Computed values

According to DFT-HSE06, Zr-site Na in a-ZrO2 (mean value for the sites sampled) (remark: this method failed its lab check; a learned potential made the glass) has a (2-/-) charge transition level above the VBM of 2.36 eV, a (2-/-) charge transition level below the CBM of 2.85 eV, a (3-/2-) charge transition level above the VBM of 1.55 eV, a (3-/2-) charge transition level below the CBM of 3.66 eV, a (3-/-) charge transition level above the VBM of 1.95 eV and a (3-/-) charge transition level below the CBM of 3.25 eV.
According to r2SCAN with HSE06 band edges, Si vacancy in Bi12SiO20 (I23) (remark: further charges may be stable) has a (+/2+) charge transition level above the VBM of 0.28 eV, a (+/2+) charge transition level below the CBM of 3.32 eV, a (4-/+) charge transition level above the VBM of 1.27 eV and a (4-/+) charge transition level below the CBM of 2.34 eV.